Calculated properties

C₂₁H₁₅ClO₂S (space group #2) by r2SCAN+rVV10 → hull distance 226 meV atom⁻¹, atomization energy per atom 5.23 eV per atom, density ρ 1.52 g cm⁻³
Na₂CaHfH₈ (space group #82) by r2SCAN → average net Bader charge per Na atom 0.85 e, average net Bader charge per Ca atom 1.52 e, average net Bader charge per Hf atom 2.13 e, average net Bader charge per H atom -0.67 e
BaMg2PtAl (space group P4/mmm) by r2SCAN → free-carrier plasma energy without interband screening 2.36 eV, energy of the lowest plasmon mode 10.43 eV, solar absorptivity of the opaque material 53 %, visible light transmittance of a 10 nm film 24 %, spectral extent of optical hyperbolicity 0.00 eV, average interband dielectric loss factor ε″ over the 800–2500 nm band 14
Y₂Rh₄Cu₂B (space group #139) by r2SCAN → average net Bader charge per Y atom 1.67 e, average net Bader charge per Rh atom -0.77 e, average net Bader charge per Cu atom -0.12 e, average net Bader charge per B atom -0.03 e